DFT results

CaLa3Si8 in P6/mmm by PBEsol -> formation energy -0.62 eV per atom
cubic pyrochlore bismuth pyrotitanate by HSE06 -> calculated minimum vertical gap between the valence and conduction bands 3.92 eV, calculated band gap in the presence of spin-orbit coupling 3.39 eV, theoretical density 7.63 g/cm³, energy relative to competing phases 60 meV per atom [experiment: band gap = 3.0 eV, band gap = 2.9 eV (powder)]
cubic AgGaHf2 in Fm-3m by LDA (remark: doubtful: it includes the strain energy of another functional's geometry) -> formation energy -0.22 eV per atom
a-HfO2, holes trapped by the film itself, site-averaged by HSE06 (remark: this method failed its lab check; a learned potential made the glass) -> U_eff = E(q+1) + E(q−1) − 2E(q) at q = +1 -0.78 eV
monoclinic Br2ClNY2 in C2/m, at T = 300 K by r2SCAN+rVV10 -> a-axis lattice thermal conductivity 1.4 W m-1 K-1, b-axis lattice thermal conductivity 6.9 W m-1 K-1, lattice thermal conductivity along the c axis 2.2 W m-1 K-1
monoclinic Ho3NdS6 in P21/m, at T = 600 K by r2SCAN -> a-axis lattice thermal conductivity 1.3 W m-1 K-1, b-axis lattice thermal conductivity 2.2 W m-1 K-1, lattice thermal conductivity along the c axis 1.8 W m-1 K-1
Ba3PtSb2 in Pnma by r2SCAN+rVV10 -> average Bader volume of Ba 30.6 Å3, average Bader volume of Pt 30.4 Å3, average Bader volume of Sb 45.3 Å3
orthorhombic F2O3WZn in Cmcm by r2SCAN -> avg. Bader charge (Zn) 1.52 e, avg. Bader charge (W) 3.20 e, avg. Bader charge (O) -1.06 e, avg. Bader charge (F) -0.77 e
monoclinic BeS (beryllium monosulfide) in Cc, (10-1)-oriented surface by r2SCAN -> specific surface energy 0.75 J m-2
monoclinic Hg3SSe in P21/m by r2SCAN+rVV10 -> convex hull distance ΔE_hull 93 meV per atom, E_coh per atom 1.71 eV per atom, theoretical density 8.59 g/cm³, formation energy with SOC -0.104 eV per atom
BSb0.036N0.964 in P21/m, substitutionally disordered alloy by r2SCAN+rVV10 (remark: The cell didn't keep the structure that is given, since its atoms moved up to 2.7 Å from their sites and it was strained by 63%, so its values are those of a distorted form) -> formation energy -1.27 eV per atom
triclinic Au8Ga2Mg in P-1 by r2SCAN -> average Bader volume of Mg 5.8 Å3, average Bader volume of Au 20.6 Å3, average Bader volume of Ga 11.9 Å3